DFT results

monoclinic Pb4O(PO4)2 (No. 14) was studied in HSE06, where its calculated minimum direct energy gap equals 4.58 eV, its bandgap calculated with spin–orbit coupling (SOC) equals 4.17 eV and its calculated min. direct gap (incl. SOC) equals 4.34 eV. monoclinic (H3O)Fe(H5O2)F5·2H2O (No. 7) was studied in HSE06, where its calculated minimum direct energy gap equals 5.21 eV. Within HSE06, orthorhombic BaMgI4 (No. 62) is found to have a calculated minimum direct energy gap of 4.36 eV and a bandgap calculated with spin–orbit coupling (SOC) of 4.26 eV. Within r2SCAN, monoclinic MgGa4O7 (No. 15) is found to have a calculated minimum direct energy gap of 3.36 eV. Cu4Hf7S16 (R3m) was studied in HSE06, where its calculated minimum direct energy gap equals 1.21 eV, its bandgap calculated with spin–orbit coupling (SOC) equals 1.19 eV and its calculated min. direct gap (incl. SOC) equals 1.19 eV. BaHgOsO6 (C2) was studied in HSE06, where its calculated minimum direct energy gap equals 2.47 eV, its bandgap calculated with spin–orbit coupling (SOC) equals 2.29 eV and its calculated min. direct gap (incl. SOC) equals 2.37 eV. monoclinic Na3ThTi2Te6 (No. 12) was studied in HSE06, where its calculated minimum direct energy gap equals 0.84 eV and its bandgap calculated with spin–orbit coupling (SOC) equals 0.80 eV. tetragonal K2BaRuO4 (No. 119) was studied in HSE06, where its calculated minimum direct energy gap equals 1.59 eV.